Calculated properties

r2SCAN predicts that Y5RuAl4 (P4/mmm) has a conventional cell volume (Z = 1) of 226.0 Å³ and a volume per atom of 22.60 Å³.
r2SCAN gives IrSc15C8 (No. 156) a unit cell volume (Z = 1) of 417.1 Å³.
r2SCAN gives ZnCdMgP2 (No. 10) a cell volume V of 190.1 Å³, a number of formula units Z of 2 and a volume per atom of 19.01 Å³.
r²SCAN+rVV10 gives Zn3TeS2 (Fdd2) a cell volume V of 2110 Å³ and a number of atoms in the cell of 96.
PBE predicts that ScBiO3 (No. 160) has a volume of the conventional unit cell (hexagonal axes, 15 atoms) of 226.4 Å³ and a volume per atom of 15.09 Å³.
r²SCAN+D3(BJ) gives ZnMgO2 (No. 26) a unit-cell volume of 93.40 Å³, a number of atoms in the cell of 8 and a volume per atom of 11.67 Å³.
r2SCAN predicts that ScPdP (F-43m) has a unit cell volume (12 atoms) of 213.6 Å³.
r2SCAN predicts that BiZnV (No. 139) has a unit-cell volume (Z = 4) of 228.9 Å³.
r2SCAN gives Al3B2As5 (No. 44) a cell volume of 379.0 Å³ and a number of formula units Z of 2.
PET-OMAD-S (machine-learned potential) gives Ca4S3O (No. 221) a conventional cell volume (8 atoms) of 163.7 Å³ and a volume per atom of 20.46 Å³.
PBEsol gives Hf2CN (No. 166) a conventional cell volume (hexagonal axes) of 284.1 Å³ and a number of formula units Z of 6.
SevenNet-0 (machine-learned potential) gives UFe2Ge2 (I4/mmm) a unit cell volume (10 atoms) of 156.0 Å³.
PBEsol gives K2Cs2OI2 (No. 139) a conventional cell volume (14 atoms) of 545.0 Å³.
PBE+D3(BJ) predicts that AuLiI4 (No. 14) has a conventional cell volume of 383.2 Å³ and a number of atoms in the cell of 12.
r2SCAN gives cubic TiO2 (No. 225) a unit cell volume (12 atoms) of 110.8 Å³.
PBE predicts that LaLi3 (No. 225) has a unit cell volume (Z = 4) of 416.7 Å³.
OFR2 gives ZrZnSi (P-6m2) a cell volume V (Z = 1) of 49.01 Å³.
PBEsol predicts that TiHfYKO6 (No. 216) has a cell volume V of 496.9 Å³ and a number of formula units Z of 4.
r2SCAN gives AlZnRh2 (No. 123) a cell volume (Z = 1) of 52.84 Å³.
PBEsol predicts that YCuS2 (C2/m) has a unit cell volume of 315.7 Å³ and a number of atoms in the cell of 16.
PBEsol gives Al2In3Sb3As2 (No. 8) a cell volume of 590.8 Å³ and a number of formula units Z of 2.
SevenNet-0 (machine-learned potential) gives AuIrF6 (No. 148) (remark: doubtful: it relaxed to a cell whose proportions differ from the given one's by over 8%) a volume of the unit cell (hexagonal axes, 24 atoms) of 371.0 Å³.
TM gives YTiVIr2 (I-4m2) a cell volume V of 183.5 Å³ and a number of formula units Z of 2.
N12 predicts that GaRu5 (No. 65) has a conventional cell volume of 163.9 Å³, a number of formula units Z of 2 and a volume per atom of 13.65 Å³.